compound & space group & functional & field gradient Vzz (Ga) [×10²¹ V/m²] & field gradient's asymmetry (Ga) & quadrupole coupling size (Ga) [MHz] & highest NQR line (Ga) [MHz] \\
\hline
Tb$_{3}$GaO$_{6}$ & Cmc2$_{1}$ & DFT-r2SCAN & -4.57 & 0.28 & 18.9 & 9.56 \\